Calculations on In2Po3 in Imm2 with r2SCAN+rVV10 yield a volume of the unit cell (10 atoms) of 384.3 Å³.
With r²SCAN, we obtain for ScTi2AuN in P4/mmm a volume of the unit cell (Z = 1) of 74.15 Å³.
With SevenNet-l3i5 (machine-learned potential), we obtain for MgCdZn2O4 in P3m1 a volume of the unit cell of 107.6 Å³ and a number of formula units Z of 1.
With GGA-PBEsol, we obtain for CeCoSi in P4/nmm a volume of the unit cell of 104.3 Å³ and a number of formula units Z of 2.
Calculations on Na2In in I4/mcm with SevenNet-0 (machine-learned potential) yield a volume of the unit cell of 388.6 Å³, a number of atoms in the cell of 12 and a volume per atom of 32.38 Å³.
Calculations on TaNi2Te3 in P2_1/m with r2SCAN+rVV10 yield a volume of the unit cell of 273.2 Å³ and a number of atoms in the cell of 12.
Calculations on Cr2CoAl in F-43m with GGA-PBE (remark: doubtful) yield a volume of the unit cell (16 atoms) of 188.0 Å³ and a volume per atom of 11.75 Å³.
With OFR2, we obtain for BaIr2BP in I4mm a volume of the unit cell of 183.7 Å³ and a number of formula units Z of 2.
Calculations on NiAs-type AlAs in P63/mmc with HSE yield a volume of the unit cell (Z = 2) of 71.85 Å³ and a volume per atom of 17.96 Å³.
Calculations on CBr4 in I-42m with SCAN+rVV10 yield a volume of the unit cell (Z = 2) of 292.1 Å³.
Calculations on ZnAl2SnN4 in I-4 with r²SCAN yield a volume of the unit cell of 189.1 Å³ and a number of atoms in the cell of 16.
With HSE, we obtain for CuCd2GaTe4 in I-42m a volume of the unit cell of 502.1 Å³ and a number of atoms in the cell of 16.
Calculations on NaSbO2 in Ccc2 with r²SCAN yield a volume of the unit cell (Z = 8) of 569.3 Å³ and a volume per atom of 17.79 Å³.
Calculations on GeSb3S6 in R3 with r2SCAN+rVV10 yield a volume of the unit cell (hexagonal axes) of 807.0 Å³, a number of atoms in the cell of 30 and a volume per atom of 26.90 Å³.
Calculations on In4BiSb3 in P-43m with r2SCAN-L yield a volume of the unit cell (8 atoms) of 292.4 Å³.
With GGA-PBEsol, we obtain for infinite-layer CaFeO2 in P4/mmm a volume of the unit cell of 45.29 Å³ and a number of atoms in the cell of 4.